Computed values

DFT-r2SCAN run on Ag3AsS4 (space group I-42m) (remark: has imaginary modes; without LO-TO splitting) finished: highest optical phonon frequency at Γ = 361 1/cm
DFT-r2SCAN run on ordered SrS₀.₅Te₀.₅ (space group R-3m) (remark: without LO-TO splitting) finished: highest optical phonon frequency at Γ = 191 1/cm
DFT-PBEsol run on ordered CsK₀.₅Rb₀.₅AuP (space group Pm), 2 GPa (remark: without LO-TO splitting) finished: highest optical phonon frequency at Γ = 326 1/cm
optB88-vdW run on AuH (space group P6₃mc) (remark: without LO-TO splitting) finished: highest optical phonon frequency at Γ = 921 1/cm
optB88-vdW run on LaPd₂Si (space group R-3m) (remark: without LO-TO splitting) finished: highest optical phonon frequency at Γ = 281 1/cm
r2SCAN+rVV10 run on Ag2MgGeTe4 (space group I-42m) (remark: without LO-TO splitting) finished: highest optical phonon frequency at Γ = 252 1/cm
DFT-PBEsol run on YSc₃O₈ (space group Cm) (remark: without LO-TO splitting) finished: highest optical phonon frequency at Γ = 931 1/cm
MACE-MPA-0 (machine-learned potential) run on Ag₃In₂ (space group P-3m1) (remark: without LO-TO splitting) finished: highest optical phonon frequency at Γ = 153 1/cm
DFT-r2SCAN run on Cu₃Si (space group I4/mmm) (remark: without LO-TO splitting) finished: highest optical phonon frequency at Γ = 273 1/cm
DFT-PBEsol run on Hf₅S (space group C2/m) (remark: without LO-TO splitting) finished: highest optical phonon frequency at Γ = 355 1/cm
DFT-PBEsol run on PbCd₄Se₅ (space group I-4) (remark: without LO-TO splitting) finished: highest optical phonon frequency at Γ = 185 1/cm
DFT-r2SCAN run on Ca2CuF8 (space group C2/m) (remark: without LO-TO splitting) finished: highest optical phonon frequency at Γ = 702 1/cm